formula	space group	functional	heat of formation [eV atom⁻¹]
monoclinic Cr(Se<sub>2</sub>O<sub>5</sub>)(HSeO<sub>3</sub>)	P2<sub>1</sub>/c, no. 14	r²SCAN+U	-1.20
monoclinic KSc<sub>5</sub>S<sub>8</sub>	C2/m, no. 12	DFT-r2SCAN	-2.15
Cr3Mn3Ni16Si7	R3m	DFT-r2SCAN	-0.47
Y2Fe14B	P42/mnm	r²SCAN+rVV10	-0.09
tetragonal TiPtAuAg	I-4m2, no. 119	DFT-r2SCAN	-0.41
tetragonal GdBiV<sub>2</sub>O<sub>8</sub>	I-4m2, no. 119	DFT-HSE06	-2.54
LaPt2Si2	I4/mmm	DFT-r2SCAN	-1.09
monoclinic Y<sub>2</sub>AgAu<sub>6</sub>	C2/m, no. 12	DFT-r2SCAN	-0.57